We ran r2SCAN meta-GGA on CsCaAuHg₃ (space group P2₁/m) and found that its unit-cell volume (Z = 2) is 381.1 Å³.
We ran r2SCAN meta-GGA on ZrPtZn (space group P6̄2m) and found that its unit-cell volume is 156.5 Å³ and its number of atoms in the cell is 9.
We ran HSE06 hybrid DFT on Sc₂In₃AlN₆ (space group Cmmm) and found that its unit-cell volume (Z = 2) is 275.5 Å³.
We ran r²SCAN+U+rVV10 on Mn₃F₈ (space group P2) and found that its unit-cell volume (11 atoms) is 141.1 Å³.
When Ti₂S (space group Pnma) is calculated with r2SCAN meta-GGA, the unit-cell volume (12 atoms) is 171.6 Å³.
When Sn₂SeBr₂ (space group R3̄m) is calculated with rev-vdW-DF2, the unit-cell volume (hexagonal axes, Z = 3) is 469.9 Å³.
When AgZnGaSe₃ (space group Cm) is calculated with r2SCAN meta-GGA, the unit-cell volume is 290.1 Å³ and the number of atoms in the cell is 12.
We ran DFT (PBEsol) on Cd₅S₂SeTe₂ (space group I4mm) and found that its unit-cell volume (20 atoms) is 495.7 Å³.
We ran r2SCAN meta-GGA on Na₂InBi (space group P4/mmm) and found that its unit-cell volume (4 atoms) is 108.2 Å³ and its volume per atom is 27.04 Å³.
When Sr₂Ge₂S₅ (space group P2₁/c) is calculated with r2SCAN meta-GGA, the unit-cell volume (36 atoms) is 868.0 Å³.
We ran PET-MAD-S 1.6 (machine-learned potential) on MgTi11Si8 (space group P4/m) and found that its unit-cell volume (20 atoms) is 307.4 Å³ and its volume per atom is 15.37 Å³.
We ran EAM (force field) on D022 TaAl₃ and found that its unit-cell volume is 134.7 Å³, its number of atoms in the cell is 8 and its volume per atom is 16.84 Å³.
When HfSn₃O₈ (space group C222) is calculated with DFT (PBEsol), the unit-cell volume is 331.9 Å³, the number of formula units Z is 2 and the volume per atom is 13.83 Å³.
We ran HSE06+D3 on KAl3(SO4)2(OH)6 (space group R-3m) and found that its unit-cell volume (hexagonal axes, Z = 3) is 712.1 Å³ and its volume per atom is 9.130 Å³.
When Ni₄Cu₇Zn (space group P6₃) is calculated with r2SCAN meta-GGA, the unit-cell volume (24 atoms) is 268.1 Å³.
We ran r²SCAN+rVV10 on Ba₂CoNaN (space group P4/mmm) and found that its unit-cell volume is 123.8 Å³, its number of formula units Z is 1 and its volume per atom is 24.76 Å³.
We ran DFT (PBEsol) on NaBi₂ (space group Fd3̄m) and found that its unit-cell volume (Z = 8) is 804.3 Å³.
We ran r2SCAN meta-GGA on Cu₅AuGa₂ (space group I4/mmm) and found that its unit-cell volume is 209.2 Å³ and its number of formula units Z is 2.
When LiPrO2 (space group P21/c) is calculated with r2SCAN meta-GGA, the unit-cell volume is 203.5 Å³ and the number of atoms in the cell is 16.
When Ge₂Se₃ (space group P2₁/c) is calculated with r²SCAN+rVV10, the unit-cell volume (Z = 4) is 527.2 Å³.
When Ruddlesden-Popper Ba2SnO4 (space group I4/mmm) is calculated with r²SCANh, the unit-cell volume (Z = 2) is 228.5 Å³.
We ran MEAM (force field) on Cr2Fe5 (space group I4/mmm) and found that its unit-cell volume is 165.0 Å³ and its number of formula units Z is 2.
We ran r2SCAN meta-GGA on La₂B₄O₈BrCl (space group P1) and found that its unit-cell volume (16 atoms) is 221.1 Å³.
When MnFeNi (space group I4mm) is calculated with MEAM (force field) (remark: not the ground state), the unit-cell volume (6 atoms) is 70.64 Å³ and the volume per atom is 11.77 Å³.
When BiIn₇As₈S₃₂ (space group I4̄) is calculated with HSEsol, the unit-cell volume (Z = 2) is 2473 Å³.
We ran MACE-MPA-0+D3(BJ) (machine-learned potential) on NbOBr₂ (space group P1̄) (remark: doubtful) and found that its unit-cell volume is 181.3 Å³ and its number of formula units Z is 2.
We ran PET-OMat-S (machine-learned potential) on ordered Sr₀.₅Ca₀.₅Ag₃ (space group Pmm2) and found that its unit-cell volume (8 atoms) is 187.1 Å³.
We ran PET-OMat-S (machine-learned potential) on SrNiGe₃ (space group I4mm) and found that its unit-cell volume (10 atoms) is 194.9 Å³.
We ran DFT (PBEsol) on NaIO₂F₂ (space group Cmcm) and found that its unit-cell volume (Z = 4) is 377.4 Å³ and its volume per atom is 15.73 Å³.
When RuCoPt₂Si₈ (space group P2/m) is calculated with PET-OMat-S (machine-learned potential), the unit-cell volume (12 atoms) is 181.3 Å³.
When spinel CoCr₂O₄ (space group Fd3̄m) is calculated with MS2, the unit-cell volume is 575.7 Å³, the number of atoms in the cell is 56 and the volume per atom is 10.28 Å³.
When Cu₃PuSe₃ (space group R3̄) is calculated with r2SCAN meta-GGA, the unit-cell volume (hexagonal axes) is 856.4 Å³ and the number of formula units Z is 6.